| Crystal | Symmetry | Case | Method | Remark | Result |
|---|---|---|---|---|---|
| NiBaTeO₆ | P312 | 300 K | r2SCAN+U | - | cubic anharmonic force as a percentage of the harmonic force at classical thermal displacements 13; 4ph percentage of the scattering rate of heat-carrying modes 5; wave-like tunneling share of κL in percent 1 |
| La3MgO | Imm2 | - | r2SCAN+rVV10 | - | shortest La–O distance 2.34 Å; shortest La–Mg distance 3.36 Å |
| ordered Cd₀.₅Zn₀.₅S₀.₇₅Se₀.₂₅ | Pmm2 | - | GGA-PBEsol | - | volume per atom 23 Å³/atom |
| Sc₃BiNa₄S₈ | R3̄m | - | r2SCAN meta-GGA | - | electron density-of-states effective mass 1.7 mₑ; effective density of states at the conduction band edge at 300 K 5.5e+19 cm⁻³; energy difference between the first and second conduction bands 0.00 eV; valence-band hole effective mass 1.4 mₑ; hole density-of-states effective mass 6.4 mₑ; 300 K effective density of valence-band states NV 4.1e+20 cm⁻³ |
| K2NiCl4 | P4/mmm | - | DFT-LDA | - | lowest zone-center optical phonon frequency (negative if imaginary) 98.20 cm-1 |
| BaSbF₅ | Pbcm | electron carriers | r2SCAN + SOC | - | thermoelectric power (TEP) at 900 K with doping of 1e+18 per cubic centimetre -675 uV/K; thermoelectric power (TEP) at 900 K with doping of 1e+19 per cubic centimetre -477 uV/K; thermoelectric power (TEP) at 900 K with doping of 1e+20 per cubic centimetre -286 uV/K; thermoelectric power (TEP) at 900 K with doping of 1e+21 per cubic centimetre -111 uV/K |
| ThGe (100)/K₂SnCl₆ (100) | - | - | r2SCAN+rVV10 with HSE06 band edges | this method failed a lab check: a barrier's change between two metals on one substrate | ΦBn 0.20 eV; ΦBp 3.49 eV |
| GaTiY₂N | P4/mmm | - | r2SCAN meta-GGA | - | worst-axis ρ0λ 43.0 ×10⁻¹⁶ Ω m²; spin polarization of the current -3 % |